First-principles data

## LiGeTaO5 (P21/c), at 300 K
r²SCAN results
a-axis lattice thermal conductivity: 7.5 W/(m K)
lattice thermal conductivity along the b axis: 4.2 W/(m K)
c-axis phonon thermal conductivity kph: 6.7 W/(m K)